Simulation summary

At the r2SCAN+rVV10 level, OsY2 in I4/mmm shows a barrier height for layer gliding of 13.43 meV Å⁻² and a sliding energy barrier (higher value if there are two interlayer gaps) of 13.43 meV Å⁻².

According to r2SCAN+rVV10, MgNiP2S6 in P21 has a barrier height for layer gliding of 1.20 meV Å⁻².